When the tetragonal LaOCl (001)/defect chalcopyrite ZnAl2Te4 (100) heterojunction is calculated with r2SCAN+rVV10 with HSE06 band edges, the valence-band edge of LaOCl above that of ZnAl2Te4 is -1.39 eV and the conduction-band edge of LaOCl above that of ZnAl2Te4 is 2.02 eV.

When the skutterudite IrAs3 (110)/orthorhombic SnS (100) heterojunction is calculated with r2SCAN+rVV10 with HSE06 band edges, the valence-band edge of IrAs3 above that of SnS is 1.06 eV.

We ran r2SCAN+rVV10 with HSE06 band edges on the tetragonal La2O2Te (102)/orthorhombic perovskite BaTiO3 (100) heterojunction and found that its valence-band edge of La2O2Te above that of BaTiO3 is 2.62 eV and its conduction-band edge of La2O2Te above that of BaTiO3 is 1.72 eV.

When the corundum-type Mg4Nb2O9 (0001)/anticotunnite Cs2S (001) heterojunction is calculated with r2SCAN+rVV10 with HSE06 band edges, the valence-band edge of Mg4Nb2O9 above that of Cs2S is -3.30 eV and the conduction-band edge of Mg4Nb2O9 above that of Cs2S is -1.27 eV.

When the tetragonal MnF2 (100)/monoclinic SrBiO3 (010) heterojunction is calculated with r2SCAN+rVV10 with HSE06 band edges, the valence-band edge of MnF2 above that of SrBiO3 is -1.11 eV and the conduction-band edge of MnF2 above that of SrBiO3 is 2.61 eV.

We ran r2SCAN+rVV10 with HSE06 band edges on the cubic MgS (100)/rhombohedral KPrTe2 (10-11) heterojunction (remark: 4f levels left out) and found that its valence-band edge of MgS above that of KPrTe2 is -0.91 eV and its conduction-band edge of MgS above that of KPrTe2 is 1.32 eV.

We ran r2SCAN+rVV10 with HSE06 band edges on the tetragonal Ca4As2O (101)/trigonal Ag2BaS2 (10-11) heterojunction and found that its valence-band edge of Ca4As2O above that of Ag2BaS2 is 1.47 eV and its conduction-band edge of Ca4As2O above that of Ag2BaS2 is 1.34 eV.

When the tetragonal CuAlSe2 (110)/cubic AlP (110) heterojunction is calculated with r2SCAN+rVV10, the valence-band edge of CuAlSe2 above that of AlP is 0.69 eV.

When F-43m CdSe(110) on I-42d CuInTe2(110) is calculated with hybrid DFT (HSE06), the valence-band edge of CdSe above that of CuInTe2 is -1.16 eV.

When the cubic antiperovskite Ca3PN (110)/tetragonal CuGaS2 (101) heterojunction is calculated with r2SCAN+rVV10 with HSE06 band edges, the valence-band edge of Ca3PN above that of CuGaS2 is 1.61 eV and the conduction-band edge of Ca3PN above that of CuGaS2 is 1.05 eV.

When the 2H delafossite AgAlO2 (10-10)/cubic InP (100) heterojunction, lattice match 2 is calculated with r2SCAN+rVV10 with HSE06 band edges, the valence-band edge of AgAlO2 above that of InP is -1.62 eV and the conduction-band edge of AgAlO2 above that of InP is -0.123 eV.

We ran r2SCAN+rVV10 with HSE06 band edges on the rhombohedral LaAlO3 (10-14)/orthorhombic LaFeO3 (100) heterojunction and found that its valence-band edge of LaAlO3 above that of LaFeO3 is -0.87 eV and its conduction-band edge of LaAlO3 above that of LaFeO3 is 0.72 eV.